Computed values

Formula & Space group & System & Theory & Binding energy for single-Na insertion [eV] & Insertion voltage V$_{ins}$ (one Na atom added) [V] & Partial atomic volume of a single added Na atom [Å³] & Na-induced change in net cell magnetic moment (one atom added) [μ_B] \\
\hline
orthorhombic Na$_{4}$CaMoO$_{6}$ & #70 & Na self-interstitial & DFT (r2SCAN) & -1.02 & -1.02 & 21.6 & 1 \\